Calculated properties

Ga$_3$HfN$_4$ (P3m1)
functional: r²SCAN, for the best-conducting or the mean polarisation
remark: above a zero of ε1 at 1.70 eV that is too damped to count
lowest plasmon energy (best-conducting or mean polarization): 19.44 eV

Ta$_4$Ni$_3$Zn (Fm-3m)
functional: r²SCAN
ρ: 12.14 g/cm³
E$_{hull}$ (compound itself excluded from the hull): 780 meV/atom
crystal binding energy relative to isolated atoms: 5.38 eV/atom
electronic density of states at the Fermi level N(E$_F$): 1.06 per eV per atom